Calculated properties

Crystal	Space group	Theory	Result
Cs₂TlMnCl₆	R-3m	r2SCAN+U	magnetic moment 0.00 μB/formula unit
LiTlCd2FeS4	P3m1	r2SCAN	total spin moment 0.00 μB/formula unit
Ag2Mn3Te4	I-42m	r2SCAN+rVV10	net magnetisation 0.00 μB per formula unit
MgCoF₄	I-42m	r2SCAN+U	total spin moment 0.00 μB per formula unit
Sc₄Ni₂Tl₅	P2/m	r2SCAN	magnetic moment 0.00 μB/formula unit
MgAlO(PO₄)	P2₁/c	r2SCAN+rVV10	total magnetic moment 0.00 μB/formula unit
Li₄Sr₃Ge₂N₆	C2/m	r2SCAN	net moment per formula unit 0.00 μB
Na2CdSnSe4	Pmn21	r2SCAN+rVV10	net moment 0.00 μB/formula unit
Ba₂CuF₆	Cmce	r2SCAN	net magnetisation 1.00 μB per formula unit
Mn₅B₂Ga	I4/mcm	LDA	total spin moment per formula unit 7.79 μB
Sc₅Ir₄Ag	P4/mmm	r2SCAN	magnetic moment 0.00 μB/formula unit
RbPbMn₂Cl₈	P-3	r2SCAN+U+rVV10	total magnetic moment per formula unit 9.0 μB
CoFeSe3	Pmn21	r2SCAN+rVV10	net magnetisation 0.00 μB per formula unit
Mn₂Se₃S	P-3m1	r2SCAN+rVV10	net magnetisation 6.02 μB per formula unit
CaCrSiS₄	I-4	r2SCAN+rVV10	net moment 0.00 μB/formula unit
MgV₂O₄	P2₁/c	r2SCAN+U	total spin moment 0.00 μB per formula unit